Simulation summary

compound  space group  functional  real part ε_1 of the complex permittivity for 633 nm light  imaginary part of the relative permittivity at 633 nm
Pd2PtAu8  C2/m  r²SCAN  -7.3  16
ZrHf4C4  I4/m  r²SCAN  4.9  21
NiY2As2  P63/mmc  r²SCAN  8.2  11
In3AgY4  P4/mmm  r²SCAN  -1.2  22